Simulation summary

When Y₂N [R3̄m] is calculated with r2SCAN+rVV10, the λ at the reflectance dip is 450 nm and the reflectivity at the dip wavelength is 22 %.

When NbPd6Sn [P4/mmm] is calculated with r²SCAN, the λ at the reflectance dip is 410 nm and the reflectivity at the dip wavelength is 57 %.